DFT results

Compound & Symmetry & Case & Method & Remark & Result \\
\hline
rubidium potassium scandium fluoride (RbKScF5) & Pmmm, No. 47 & - & DFT (r2SCAN) & - & lowest zone-center optical phonon frequency (negative if imaginary) 26.29 1/cm; ⟨ε∞⟩ 1.921; zero-frequency electronic refractive index (directional average) 1.386 \\
Sn6S5Se & C2/m & - & DFT-PBEsol & - & lowest zone-center optical phonon frequency (negative if imaginary) 15.10 1/cm \\
BiSbOS2 & P4/nmm & - & DFT (LDA) & - & lowest zone-center optical phonon frequency (negative if imaginary) -114.7 1/cm \\
SrCaMg4Si2Sn2 & Amm2 & on the lattice of SrCaMg4Ga2Sn2 & PET-MAD-S 1.6 (machine-learned potential) & - & lowest zone-center optical phonon frequency (negative if imaginary) 75.20 1/cm \\
BaSr3Co2Pd2N2 & Fmmm, No. 69 & - & PET-MAD-S 1.6 (machine-learned potential) & - & lowest zone-center optical phonon frequency (negative if imaginary) -44.60 1/cm \\
Mg4LaIr2 & P42/mnm & - & DFT-PBEsol & - & lowest zone-center optical phonon frequency (negative if imaginary) 64.72 1/cm \\
Heusler TiCo2Al & Fm-3m & +3.6% biaxial strain in the (001) plane & DFT (r2SCAN) & - & lowest zone-center optical phonon frequency (negative if imaginary) 206.3 1/cm \\
corundum V2O3 & R-3c & +2% biaxial strain in the (11-20) plane & DFT-PBEsol & - & lowest zone-center optical phonon frequency (negative if imaginary) 215.4 1/cm \\
half-Heusler MgAuSn & - & - & SevenNet-l3i5 (machine-learned potential) & - & lowest zone-center optical phonon frequency (negative if imaginary) 117.5 1/cm \\
In2BAlAs4 & R3m, No. 160 & - & DFT (r2SCAN) & - & lowest zone-center optical phonon frequency (negative if imaginary) 39.82 1/cm \\
B19 VPt & - & [010] axis strained uniaxially by +1.6% & hybrid DFT (HSE06) & - & lowest zone-center optical phonon frequency (negative if imaginary) -97.28 1/cm \\
CaTlO6Cl & P312, No. 149 & - & DFT-PBEsol & - & lowest zone-center optical phonon frequency (negative if imaginary) -44.33 1/cm \\
intermetallic NbRhCu4 & F-43m, No. 216 & - & HSE12 & - & lowest zone-center optical phonon frequency (negative if imaginary) 86.91 1/cm \\
barium strontium titanium oxide (BaSr2Ti3O9) & P4/mmm, No. 123 & - & DFT-PBEsol & doubtful & lowest zone-center optical phonon frequency (negative if imaginary) -110.4 1/cm \\
WMoS3Se & - & freestanding sheet, uniaxial strain of +2% in the sheet plane, transverse to the shortest primitive vector & Stillinger-Weber (force field) & - & lowest zone-center optical phonon frequency (negative if imaginary) 128.9 1/cm \\
Zr2SnSe3Te3 & P3m1, No. 156 & using the Zr2TiSe3Te3 cell parameters & rVV10 & - & lowest zone-center optical phonon frequency (negative if imaginary) 16.19 1/cm \\
magnesium mercury zinc selenide (MgHgZnSe3) & P3m1, No. 156 & (11-20) in-plane biaxial strain of -2% & PET-MAD-S 1.6 (machine-learned potential) & - & lowest zone-center optical phonon frequency (negative if imaginary) 22.53 1/cm \\
Ge4C & R3m & +3% biaxial strain in the (0001) plane & PET-OMat-S (machine-learned potential) & - & lowest zone-center optical phonon frequency (negative if imaginary) 49.23 1/cm \\
NaBrF2 & P63/mmc, No. 194 & [0001] axis strained uniaxially by -1.5% & DFT-PBEsol & - & lowest zone-center optical phonon frequency (negative if imaginary) -35.92 1/cm; ⟨ε∞⟩ 2.443; zero-frequency electronic refractive index (directional average) 1.563; linear birefringence (e-ray index minus o-ray index) 0.257 \\
lutetium aluminum gallium nitride (Lu2Al2GaN5) & R-3m, No. 166 & -3.6% [1-100] uniaxial strain, lateral dimensions fixed & DFT-PBEsol & - & lowest zone-center optical phonon frequency (negative if imaginary) 60.33 1/cm; ⟨ε∞⟩ 8.099; zero-frequency electronic refractive index (directional average) 2.846 \\
BaFeSb2O6 & R3, No. 146 & - & MACE-MPA-0 (machine-learned potential) & - & lowest zone-center optical phonon frequency (negative if imaginary) 49.40 1/cm \\
Al2Ga2NAs3 & Cm, No. 8 & - & GFN1-xTB (tight binding) & - & lowest zone-center optical phonon frequency (negative if imaginary) 35.50 1/cm \\
zinc titanium oxide (Zn6TiO8) & Fm-3m, No. 225 & [111] axis strained uniaxially by +1.5% & DFT-PBEsol & - & lowest zone-center optical phonon frequency (negative if imaginary) 50.43 1/cm; ⟨ε∞⟩ 5.361; zero-frequency electronic refractive index (directional average) 2.315; linear birefringence (e-ray index minus o-ray index) 0.016 \\
Ge5SSe3Te & R3m, No. 160 & (0001) in-plane biaxial strain of +1% & PET-OMAD-S (machine-learned potential) & - & lowest zone-center optical phonon frequency (negative if imaginary) 40.07 1/cm \\
intermetallic Ti2MoSn & P4/mmm, No. 123 & - & PET-OMat-S (machine-learned potential) & - & lowest zone-center optical phonon frequency (negative if imaginary) 133.5 1/cm \\
Bi2Sb2SSeTe4 & Cm, No. 8 & [001] axis strained uniaxially by -2% & r²SCAN+D3(BJ) & - & lowest zone-center optical phonon frequency (negative if imaginary) 31.77 1/cm \\
intermetallic Ba2IrCu & Amm2, No. 38 & - & MACE-MPA-0 (machine-learned potential) & - & lowest zone-center optical phonon frequency (negative if imaginary) 52.40 1/cm \\
zinc-blende InP & F-43m & +1.8% shear strain between [001] and [110] & Vashishta (force field) & - & lowest zone-center optical phonon frequency (negative if imaginary) 318.5 1/cm \\
zinc iridium telluride (ZnIr2Te4) & Fd-3m, No. 227 & - & DFT-PBEsol & - & lowest zone-center optical phonon frequency (negative if imaginary) 67.06 1/cm; linear birefringence (e-ray index minus o-ray index) 0.000 \\
AuZn5 & P-62m & at 5 GPa & DFT-PBEsol & - & lowest zone-center optical phonon frequency (negative if imaginary) 97.05 1/cm \\
vanadium copper nitride (VCuN) & P4/nmm, No. 129 & under an applied pressure of 12 GPa & CHGNet 0.3.0 (machine-learned potential) & - & lowest zone-center optical phonon frequency (negative if imaginary) -76.10 1/cm \\
Hf2RhAu3 & P4mm & -0.5% uniaxial strain along [110] & DFT (r2SCAN) & - & lowest zone-center optical phonon frequency (negative if imaginary) 68.31 1/cm \\